Calculated properties

Q: What does vdW-DF3-opt2 give for alpha-Ta5Si3 in I4/mcm?
A: The unit cell volume (Z = 4) is 505.9 Å³.

Task: estimate the HSEsol result for CdZn₁₅Be₁₆Te₃₂ in #119.
Answer: conventional cell volume (128 atoms) 3200 Å³

Q: What does LDA give for Na₂Ga₂SSe₃ in #160?
A: The unit-cell volume (hexagonal axes) is 572.9 Å³ and the number of atoms in the cell is 24.

Task: estimate the r2SCAN+rVV10 result for Tl₂CdF₄ in #164.
Answer: unit cell volume (7 atoms) 128.8 Å³

Q: What does r²SCAN give for Ru2PtAl4 in I4/mmm?
A: The conventional cell volume is 191.5 Å³ and the number of atoms in the cell is 14.

Q: What does r2SCAN+rVV10 give for CsAg₂NbS₄ in #121?
A: The cell volume (Z = 2) is 414.9 Å³ and the volume per atom is 25.93 Å³.

Q: What does r2SCAN+rVV10 give for Ag₂In₂TeSe₃ in #5?
A: The unit-cell volume is 463.5 Å³ and the number of atoms in the cell is 16.

Task: estimate the optB86b-vdW result for K₂ZnSn₂Se₆ in #130.
Answer: unit-cell volume 1307 Å³, number of formula units Z 4 and volume per atom 29.71 Å³

Q: What does MS0 give for ScRhGeAl₄ in #123?
A: The volume of the conventional unit cell (Z = 1) is 118.5 Å³.

Task: estimate the r²SCAN result for Na₂LiB₅P₂O₁₄ in #11.
Answer: unit cell volume (Z = 2) 568.3 Å³

Task: estimate the PET-OMAD-S (machine-learned potential) result for TiNb₃CN₃ in #156.
Answer: cell volume 84.05 Å³, number of formula units Z 1 and volume per atom 10.51 Å³

Task: estimate the r2SCAN+D3(BJ) result for GaSe in #12.
Answer: conventional cell volume (Z = 4) 200.9 Å³

Q: What does GGA-PBEsol give for Sc₄In₃S in #65?
A: The cell volume is 357.2 Å³ and the number of atoms in the cell is 16.

Task: estimate the r2SCAN+U+rVV10 result for Na2Mn3I8 in R-3m.
Answer: unit cell volume (hexagonal axes, Z = 3) 1379 Å³

Q: What does r²SCAN give for Ti₂Co₁₂P₇ in #174?
A: The conventional cell volume is 232.3 Å³ and the number of formula units Z is 1.

Task: estimate the GGA-PBEsol result for YSc₃Ni₄ in #166.
Answer: cell volume (hexagonal axes, 24 atoms) 387.3 Å³

Task: estimate the LAK result for KYOS in Pmm2.
Answer: conventional cell volume (Z = 1) 108.4 Å³

Q: What does r2SCAN+D3(BJ) give for Ti₃SeTe₅ in #156?
A: The cell volume is 236.0 Å³, the number of formula units Z is 1 and the volume per atom is 26.22 Å³.

Q: What does OFR2 give for yuanjiangite (AuSn)?
A: The unit cell volume is 90.16 Å³ and the number of atoms in the cell is 4.

Q: What does r²SCAN give for Hf2MnCo3 in R-3m?
A: The volume of the conventional unit cell (hexagonal axes, 18 atoms) is 252.9 Å³.

Q: What does r2SCAN+rVV10 give for K2Li2ThTe4 in C2/m?
A: The cell volume V (18 atoms) is 587.7 Å³ and the volume per atom is 32.65 Å³.

Q: What does r2SCAN+D3(BJ) give for LuScS₂BrCl in #25?
A: The volume of the conventional unit cell (Z = 1) is 152.1 Å³.

Q: What does PET-MAD-S 1.6 (machine-learned potential) give for Lu₃O₄I in #123?
A: The cell volume V (8 atoms) is 133.1 Å³.

Q: What does MACE-MPA-0 (machine-learned potential) give for Ba₃GaO in #221?
A: The unit cell volume (5 atoms) is 163.7 Å³.

Q: What does r2SCAN+SOC give for Ba₃IrC₃N₃ in #176?
A: The volume of the conventional unit cell is 430.5 Å³ and the number of atoms in the cell is 20.

Q: What does r2SCAN-L give for rutile MgF₂ in #136?
A: The unit cell volume (Z = 2) is 64.86 Å³ and the volume per atom is 10.81 Å³.

Task: estimate the SevenNet-0 (machine-learned potential) result for Cu3Sn in P63/mmc.
Answer: conventional cell volume 115.9 Å³ and number of atoms in the cell 8

Q: What does GGA-PBEsol give for CaPt₃P in #129?
A: The cell volume (Z = 2) is 172.7 Å³ and the volume per atom is 17.27 Å³.

Task: estimate the r2SCANh result for LaAgO2 in R-3m.
Answer: unit cell volume (hexagonal axes) 232.7 Å³ and number of formula units Z 3

Task: estimate the r2SCAN+rVV10 result for K₂Cd₃Cl₈ in #12.
Answer: cell volume 739.7 Å³ and number of formula units Z 2

Q: What does r²SCAN give for LaMg2Au4In in R-3m?
A: The volume of the conventional unit cell (hexagonal axes) is 513.6 Å³ and the number of atoms in the cell is 24.

Q: What does r2SCAN+rVV10 give for Ba₄SbAsO in #63?
A: The unit cell volume is 961.0 Å³, the number of atoms in the cell is 28 and the volume per atom is 34.32 Å³.